{"formula": "PbCuH4", "sg": "P4/mmm", "xc": "AM05", "volume of the conventional unit cell (Z = 1) [Å³]": 57.62}
{"formula": "lithium indium oxide (LiInO2)", "sg": "P-6m2", "xc": "DFT (LDA)", "volume of the conventional unit cell [Å³]": 47.31, "number of atoms in the cell": 4}
{"formula": "9R lithium", "sg": "R-3m", "xc": "vdW-DF", "conventional cell volume (hexagonal axes, 9 atoms) [Å³]": 180.7, "volume per atom [Å³]": 20.08}
{"formula": "InEuN", "sg": "P4/nmm", "xc": "DFT (r2SCAN)", "unit-cell volume (6 atoms) [Å³]": 115.3}